Simulation summary

As2 Sc3 Te1 [No. 194] by DFT-r2SCAN → wavelength (dip in reflectance) 610 nm, reflectance (dip in reflectance) 32 %
B2 Ru3 Sm1 [No. 191] by DFT-r2SCAN → wavelength (dip in reflectance) 540 nm, reflectance (dip in reflectance) 42 %
Y2IrZnC [P4/mmm] by DFT-r2SCAN → wavelength (dip in reflectance) 470 nm, reflectance (dip in reflectance) 44 %
Al5 Ga1 Ti2 [No. 55] by DFT-r2SCAN → wavelength (dip in reflectance) 650 nm, reflectance (dip in reflectance) 43 %
Au6 Mg1 Zn5 [No. 65] by DFT-r2SCAN → wavelength (dip in reflectance) 610 nm, reflectance (dip in reflectance) 69 %
Al4 Ni1 Pt1 Ru2 [No. 166] by DFT-r2SCAN → wavelength (dip in reflectance) 410 nm, reflectance (dip in reflectance) 34 %
Au1 O4 Y2 [No. 139] by DFT-r2SCAN → wavelength (dip in reflectance) 540 nm, reflectance (dip in reflectance) 5 %
Ag9 Ga2 Mg1 [No. 123] by DFT-r2SCAN → wavelength (dip in reflectance) 410 nm, reflectance (dip in reflectance) 50 %
Ag1 Pt1 Sc1 Y1 [No. 99] by DFT-r2SCAN → wavelength (dip in reflectance) 410 nm, reflectance (dip in reflectance) 24 %
La4SbSeS2 [P2/m] by r2SCAN+rVV10 → wavelength (dip in reflectance) 640 nm, reflectance (dip in reflectance) 15 %
Rh1 Se1 [No. 63] by r2SCAN+rVV10 → wavelength (dip in reflectance) 640 nm, reflectance (dip in reflectance) 34 %
Cu5 Sb1 Si1 [No. 123] by DFT-r2SCAN → wavelength (dip in reflectance) 640 nm, reflectance (dip in reflectance) 33 %